Compound & Space group & Functional & Remark & Result \\
\hline
YCoHfN3 & C2/m & r²SCAN & the magnetic order is undecided & total magnetic moment 1.05 μB per formula unit \\
tetragonal GaFe6Ge & P4/mmm, No. 123 & HISS & - & magnetic moment per formula unit 18.44 μB \\